Simulation summary

1. SrPd3P (space group P4/nmm): r2SCAN meta-GGA rigidity modulus 39.3 GPa, Young's modulus E 105 GPa, Poisson coefficient 0.34, calculated density 7.83 g/cm3, bulk modulus B 106 GPa, A^U 0.42
2. sodium tetrachlorogallate (space group P2_12_12_1), negative charge carriers (e⁻): r2SCAN with spin–orbit coupling Seebeck coefficient S at T = 900 K and doping concentration 1e+18 cm⁻³ -570 μV K⁻¹, Seebeck coefficient S at T = 900 K and doping concentration 1e+19 cm⁻³ -372 μV K⁻¹, Seebeck coefficient S at T = 900 K and doping concentration 1e+20 cm⁻³ -186 μV K⁻¹
3. Sr3YS4 (space group Cmmm): r2SCAN+rVV10 bulk modulus B0 65 GPa
4. Ag3InCl8 (space group C2/m): r2SCAN+rVV10 centre of gravity of the occupied Cl 3p states with respect to the Fermi energy -2.87 eV
5. Sr2NF (space group Fd-3m): r2SCAN meta-GGA bulk modulus B 62.0 GPa
6. AgZn2InSe4 (space group I-42m): PBEsol+D3(BJ) wavenumber of the lowest-lying optical phonon at the Brillouin zone centre (negative if imaginary) 39.86 cm-1
7. SrGaTaO5 (space group C2/c), Ta-site Fe (Fe_Ta): HSE06 hybrid DFT (0/+) charge transition level above the VBM 0.64 eV, donor ionization energy (0/+) 4.58 eV, acceptor ionization energy (−/0) 1.43 eV, (−/0) charge transition level below the CBM 3.79 eV, (2−/−) charge transition level above the VBM 1.79 eV, (2−/−) charge transition level below the CBM 3.44 eV
8. CuScS2 (space group I-42d), keeping the CuInS2 lattice: DFT (PBEsol) wavenumber of the lowest-lying optical phonon at the Brillouin zone centre (negative if imaginary) 64.42 cm-1
9. Mg2HgTe3 (space group Cc), Te monovacancy (V_Te), crystallographic site 4a located at 0.37, 0.09, 0.12: HSE06 hybrid DFT (remark: further charges may be stable) (0/2+) charge transition level above the VBM 1.05 eV, (0/2+) charge transition level below the CBM 1.02 eV
10. ordered PdGa0.5Al0.5 (space group P2_1): r2SCAN meta-GGA Fermi-level DOS projected onto Pd 4d orbitals (per eV per Pd atom) 0.15, Fermi-level DOS projected onto Ga 4s orbitals (per eV per Ga atom) 0.060, Fermi-level DOS projected onto Ga 4p orbitals (per eV per Ga atom) 0.26, Fermi-level DOS projected onto Al 3p orbitals (per eV per Al atom) 0.24
11. GeSi2As4 (space group I-42m), absolute temperature 600 K: r2SCAN meta-GGA κL along a 7.4 W/m-K, lattice thermal conductivity along the b axis 7.4 W/m-K, κ_lat (c axis) 6.6 W/m-K
12. ZrAuAl5 (space group P4/mmm): HISS DOS near EF (about ±0.2 eV) 0.359 states/eV per atom
13. CaSi7N10 (space group Pc), valence-band holes: HSE06 with spin–orbit coupling max. power factor/τ (T = 300 K) 8.6 ×10¹⁰ W/(m K² s), max. power factor/τ (T = 600 K) 12 ×10¹⁰ W/(m K² s), max. power factor/τ (T = 900 K) 15 ×10¹⁰ W/(m K² s)
14. La6As3SeS2 (space group C2/m): r2SCAN+rVV10 average Bader charge of La 1.63 e, average Bader charge of As -1.77 e, average Bader charge of Se -1.44 e, average Bader charge of S -1.51 e
15. NdTiTaO6 (space group Pna2_1): HSE06 hybrid DFT (remark: 4f levels left out) calculated min. direct gap 4.72 eV
16. lithium molybdate(IV) (space group C2/m): r2SCAN meta-GGA magnetic transition temperature from mean-field theory (MFT) 1080 K, Curie–Weiss temperature -1260 K, spin-wave bandwidth 380 meV, fastest spin-wave speed 150 km/s, lowest magnon velocity 17 km/s
17. Hf2AgN (space group P63/mmc): r2SCAN meta-GGA ΔEf -0.9 eV per atom
18. Sr3CaBi2O9 (space group P-1): r2SCAN meta-GGA average Bader charge of Sr 1.63 e, average Bader charge of Ca 1.57 e, average Bader charge of Bi 2.56 e, average Bader charge of O -1.29 e
19. Mg2Zn3Ga3 (space group Pmmm): r2SCAN meta-GGA ρλ along the worst axis 8.05 ×10⁻¹⁶ Ω m²
20. RhPt2Sn2 (space group P-3m1): r2SCAN+SOC DOS near EF (about ±0.2 eV) 0.536 states/eV per atom
21. ordered Mg0.5Cd0.5Te (space group P3m1), valence-band holes: r2SCAN with spin–orbit coupling (remark: The undoped crystal's own electrons and holes change the coefficient by 10 μV/K or more up to 10¹⁸ per cm³ at 900 K, and the second set's often at heavier doping and lower temperature too. Those values hang on the gap, and on giving electrons and holes the same relaxation time. r2SCAN usually makes a gap too narrow. HSE06 gives these bands a gap of 1.52 eV) max. power factor/τ (T = 300 K) 8.1 ×10¹⁰ W/(m K² s), max. power factor/τ (T = 600 K) 20 ×10¹⁰ W/(m K² s), max. power factor/τ (T = 900 K) 35 ×10¹⁰ W/(m K² s)
22. ordered W0.5Mo0.5Se0.5S1.5 (space group P3m1), negative charge carriers (e⁻): r2SCAN with spin–orbit coupling (remark: The undoped crystal's own electrons and holes change the coefficient by 10 μV/K or more up to 10¹⁸ per cm³ at 900 K, and the second set's often at heavier doping and lower temperature too. Those values hang on the gap, and on giving electrons and holes the same relaxation time. r2SCAN usually makes a gap too narrow. HSE06 gives these bands a gap of 1.08 eV) Seebeck coefficient S at T = 300 K and doping concentration 1e+18 cm⁻³ -479 μV K⁻¹, Seebeck coefficient S at T = 300 K and doping concentration 1e+19 cm⁻³ -281 μV K⁻¹, Seebeck coefficient S at T = 300 K and doping concentration 1e+20 cm⁻³ -93 μV K⁻¹, Seebeck coefficient S at T = 300 K and doping concentration 1e+21 cm⁻³ -60 μV K⁻¹
23. C8H16Cl5NbO2 (space group P-1): HSE06 hybrid DFT calculated min. direct gap 3.55 eV, calculated Eg (with SOC) 3.51 eV
24. CdAl4As4Se (space group R3m), In on Cd's site, in the growth that favours it most: r2SCAN with HSE06 band edges charge-state +1 formation energy (EF at the VB maximum) -0.84 eV, charge-state -1 formation energy (EF at the VB maximum) 3.09 eV